DFT results

[DFT (PBE)] tetragonal TiTaOs2 intermetallic (P4/mmm, #123): volume of the unit cell (Z = 1) = 62.12 Å³
[DFT (r2SCAN)] tetragonal TiMo3 intermetallic (P4/mmm, #123): volume of the unit cell (Z = 1) = 62.23 Å³, volume per atom = 15.56 Å³